{"formula": "monoclinic cesium indium copper oxide (Cs₂InCuO₂)", "sg": "C2/m, #12", "xc": "DFT (PBEsol)", "conventional cell volume [Å³]": 363.2, "number of atoms in the cell": 12}
{"formula": "trigonal Pb₃GeSn₂", "sg": "P3m1, #156", "xc": "PET-MAD-S 1.6 (machine-learned potential)", "conventional cell volume (6 atoms) [Å³]": 218.6}
{"formula": "monoclinic Cu₂CdSnSe₃S", "sg": "Cm, #8", "xc": "DFT (PBEsol)", "conventional cell volume [Å³]": 370.0, "number of atoms in the cell": 16, "volume per atom [Å³]": 23.12}
{"formula": "FeCu2Al2", "sg": "I4/mmm", "xc": "r2SCAN meta-GGA", "conventional cell volume (Z = 2) [Å³]": 120.6}
{"formula": "MgCo2O4", "sg": "Pmmn", "xc": "PET-OMAD-S (machine-learned potential)", "conventional cell volume [Å³]": 264.1, "number of atoms in the cell": 28, "volume per atom [Å³]": 9.434}
{"formula": "tetragonal magnesium gold sulfide (MgAu₂S₄)", "sg": "I4₁/a, #88", "xc": "r2SCAN meta-GGA", "conventional cell volume (Z = 4) [Å³]": 542.7, "volume per atom [Å³]": 19.38}
{"formula": "hexagonal IrCo₅ intermetallic", "sg": "P6̄2m, #189", "xc": "HSE12", "conventional cell volume [Å³]": 77.91, "number of atoms in the cell": 6, "volume per atom [Å³]": 12.98}
{"formula": "orthorhombic TiCo₅ intermetallic", "sg": "Cmmm, #65", "xc": "r2SCAN meta-GGA", "conventional cell volume [Å³]": 136.8, "number of atoms in the cell": 12, "volume per atom [Å³]": 11.40}